r2SCAN+rVV10 run on ordered NbTe0.5Se1.5 in #156 finished: bulk modulus = 42 GPa
r2SCAN with HSE06 band edges run on LiCl·H2O in #63 (remark: only lower bounds) finished: p-type limit of EF − EV = 0.98 eV, n-type doping limit (E_CBM − EF) = 2.80 eV